[LDA] Hf2PSe2 (space group R-3m): unit cell volume (hexagonal axes) = 307.0 Å³, number of atoms in the cell = 15
[r2SCAN+rVV10] bismuth scandium oxide (space group R3c): unit-cell volume (hexagonal axes, 30 atoms) = 406.5 Å³, volume per atom = 13.55 Å³
[rev-vdW-DF2] Zn2Pb3S2Te3 (space group Cm): unit cell volume (Z = 2) = 631.3 Å³
[r2SCAN+U] Mn7O8 (space group Fm-3m): unit cell volume (60 atoms) = 679.8 Å³, volume per atom = 11.33 Å³
[r²SCAN] Ge2Te5 (space group C2/m): volume of the unit cell (Z = 2) = 465.7 Å³, volume per atom = 33.26 Å³
[r²SCAN] Zn27Li4TeO32 (space group P-4): cell volume V = 756.5 Å³, number of atoms in the cell = 64
[PET-OMat-S (machine-learned potential)] MgSnO2 (space group R-3m): unit-cell volume (hexagonal axes, 12 atoms) = 155.8 Å³, volume per atom = 12.98 Å³
[GGA-PBE] Au4Co2Fe (space group R-3m): cell volume (hexagonal axes, Z = 3) = 324.6 Å³
[MACE-MPA-0 (machine-learned potential)] B20 NiSi (space group P213): cell volume V = 89.61 Å³, number of formula units Z = 4
[GGA-PBEsol] Zn2InNi2Ca (space group P-3m1): unit cell volume (6 atoms) = 102.1 Å³
[r2SCAN+D3(BJ)] AlB7Sb8 (space group Pmm2): unit cell volume = 387.8 Å³, number of atoms in the cell = 16
[GGA-PBE] Sn2ZnNa6 (space group C2/m): unit cell volume (18 atoms) = 518.5 Å³
[GGA-PBEsol] MgCd5 (space group P-62m): cell volume (Z = 1) = 123.9 Å³, volume per atom = 20.65 Å³
[r²SCAN] NiSc2Si2 (space group P4/mbm): conventional cell volume = 158.8 Å³, number of formula units Z = 2, volume per atom = 15.88 Å³
[r²SCAN] PbH2 (space group Pnma): volume of the unit cell = 201.9 Å³, number of formula units Z = 4
[r²SCAN] Ga2CuW4 (space group I4/mmm): conventional cell volume (14 atoms) = 210.6 Å³
[r2SCAN+U] WF3 (space group R-3c): unit cell volume (hexagonal axes) = 342.5 Å³, number of formula units Z = 6
[r²SCAN] Mn3AlB4 (space group Pmmm): unit cell volume = 71.36 Å³, number of atoms in the cell = 8, volume per atom = 8.920 Å³
[PET-OMAD-S (machine-learned potential)] L11 PdPt: unit cell volume (hexagonal axes, Z = 3) = 88.28 Å³
[PET-OMAD-S+D3(BJ) (machine-learned potential)] MoWS2Se2 (space group Pm): volume of the unit cell = 211.2 Å³, number of formula units Z = 2
[r²SCAN] GaSc2Sr2BaLiAs2O5 (space group Imma): unit cell volume (Z = 8) = 1886 Å³
[r²SCAN] RhSc2Si2 (space group C2/c): cell volume = 335.0 Å³, number of atoms in the cell = 20, volume per atom = 16.75 Å³
[GGA-PBEsol] Ag3SbO4 (space group P4122): cell volume V = 440.7 Å³, number of atoms in the cell = 32, volume per atom = 13.77 Å³
[HSE06+D3] OsTh2I2 (space group R-3m): unit cell volume (hexagonal axes, 15 atoms) = 471.4 Å³